First-principles data

titanium chromium silicide Ti2Cr3Si (#194)
functional: r2SCAN meta-GGA
elastic tensor component C11: 282 GPa
elastic tensor component C12: 166 GPa
elastic tensor component C13: 132 GPa
elastic tensor component C33: 378 GPa
elastic tensor component C44: 78.7 GPa

Sc3Rh2Pt intermetallic (#123), ε_biax = -2% in the (001) plane
functional: r2SCAN meta-GGA
remark: doubtful: the k-mesh, or the interpolation on it, may be too coarse
unit-cell edge length c: 9.942 angstrom
crystallographic density Dx: 8.938 g cm⁻³
shortest Rh nearest-neighbour distance: 2.770 angstrom
longest Rh–neighbour distance in the first coordination sphere: 2.777 angstrom
relative change in the (001) interplanar spacing: 1.896 %